{"formula": "monoclinic MoRb2O4", "xc": "r2SCAN+rVV10", "magnetic moment [μB per formula unit]": 0.00}
{"formula": "Ba3Ir2MnO9", "sg": "P63/mmc", "xc": "PBE+U", "remark": "another spin order may be lower", "total spin moment per formula unit [μB]": 4.67}
{"formula": "Hg2Mn2S3Te", "sg": "Pmmm", "xc": "hybrid DFT (HSE06)", "remark": "not the ground state", "net moment [μB/formula unit]": 9.94}
{"formula": "C15 Rh2Sm", "xc": "revTPSS", "remark": "4f moments left out", "magnetic moment [μB/formula unit]": 0.00}
{"formula": "Ga2MgO4", "sg": "Imma", "xc": "hybrid DFT (HSE06)", "magnetic moment per formula unit [μB]": 0.00}
{"formula": "Zn3Mg2TeS4", "sg": "I-4m2", "xc": "hybrid DFT (HSE06)", "total spin moment [μB/formula unit]": 0.00}
{"formula": "Cu3Bi2LaO3Se3", "sg": "Pmmn", "xc": "DFT (r2SCAN)", "net moment [μB per formula unit]": 0.00}
{"formula": "RaCu2O2", "sg": "I41/amd", "xc": "DFT (r2SCAN)", "total magnetic moment [μB per formula unit]": 0.00}